1. SrPd2Ga3 in P6/mmm: PET-OMat-S (machine-learned potential) wavenumber of the lowest-lying optical phonon at the Brillouin zone centre (negative if imaginary) 61.82 cm^-1
2. Zn3PdSc4 in P4/mmm, tetragonal: revTPSS total magnetic moment per atom 0.0 μB per atom